Simulation summary

crystal; symmetry; method; valence spin splitting [meV]; valence spin splitting coefficient α [eV Å]; conduction spin splitting [meV]; conduction spin splitting coefficient α [eV Å]
K2NaN3H6; P4_2/m; r²SCAN with spin–orbit coupling; 0.00; 0.00; 0.00; 0.00
CuSbTe2; Pnma; r²SCAN with spin–orbit coupling; 0.00; 0.00; 0.00; 0.00